DFT results

According to r²SCAN+rVV10, Li4HI5 [No. 8] has a conventional cell volume (20 atoms) of 623.6 Å³ and a volume per atom of 31.18 Å³.

At the HSE06 level, PbGe3Si6 [No. 44] shows a unit cell volume (20 atoms) of 450.0 Å³ and a volume per atom of 22.50 Å³.

According to r2SCAN, Ta5N6 [P63/mcm] has a cell volume of 242.7 Å³ and a number of atoms in the cell of 22.

At the PBE+D3(BJ) level, W3MoS8 [No. 8] shows a unit cell volume of 415.7 Å³ and a number of formula units Z of 2.

At the rVV10 level, cubic silver phosphate shows a conventional cell volume (16 atoms) of 225.6 Å³ and a volume per atom of 14.10 Å³.

According to r2SCAN, CaLaSiPS6 [No. 146] has a volume of the conventional unit cell (hexagonal axes) of 780.9 Å³, a number of atoms in the cell of 30 and a volume per atom of 26.03 Å³.

At the r²SCAN+rVV10 level, InNbTeO5(TeO3) [No. 29] shows a unit-cell volume (48 atoms) of 630.7 Å³ and a volume per atom of 13.14 Å³.

At the r2SCAN level, BaTiTeO6 [No. 149] shows a conventional cell volume of 136.3 Å³ and a number of atoms in the cell of 9.

At the r2SCAN level, L12 MnNi3 [No. 221] shows a unit cell volume of 44.68 Å³, a number of atoms in the cell of 4 and a volume per atom of 11.17 Å³.

At the r2SCAN level, A15 Ta3Sn shows a volume of the conventional unit cell (8 atoms) of 148.2 Å³.

According to PBEsol, RbKSeS [No. 156] has a unit cell volume (4 atoms) of 132.8 Å³.

According to MACE-MPA-0 (machine-learned potential), Cs2Tl2BrCl5 [No. 107] has a volume of the conventional unit cell of 751.4 Å³ and a number of formula units Z of 2.

At the r²SCAN+rVV10 level, Mg3ZnSb4 [No. 4] shows a unit cell volume (16 atoms) of 433.4 Å³.

At the r2SCAN level, ZrTiTaW2C5 [No. 156] shows a conventional cell volume of 109.0 Å³ and a number of formula units Z of 1.

According to GAM, MgPd5Cd2 [I4/mmm] (remark: doubtful: it relaxed to a cell whose proportions differ from the given one's by over 8%) has a conventional cell volume (16 atoms) of 277.8 Å³.

At the PBE level, InGaAlP3 [No. 44] shows a cell volume V (Z = 2) of 272.6 Å³.

According to PET-OMAD-S (machine-learned potential), Cu2HgIn2Se5 [No. 8] has a unit cell volume (Z = 2) of 499.3 Å³.

At the r2SCAN level, MgSiAs2 (magnesium silicon arsenide) [No. 33] shows a volume of the unit cell (16 atoms) of 376.0 Å³.

According to PET-OMAD-S (machine-learned potential), KAu4SnGe [No. 46] has a volume of the unit cell of 616.7 Å³ and a number of atoms in the cell of 28.

According to r2SCAN, Nb4InC2Se [P-6m2] has a volume of the conventional unit cell (8 atoms) of 122.4 Å³.

At the r2SCAN level, YCo3 [No. 63] shows a unit cell volume (48 atoms) of 705.1 Å³.

According to r2SCAN, KLi2As [No. 59] has a unit cell volume (Z = 2) of 186.6 Å³.

According to r2SCAN, Ti2MoSi6 [No. 21] has a unit cell volume of 246.8 Å³ and a number of atoms in the cell of 18.

At the r2SCAN level, CdTiSi2O7 [No. 5] shows a unit-cell volume of 251.6 Å³, a number of formula units Z of 2 and a volume per atom of 11.44 Å³.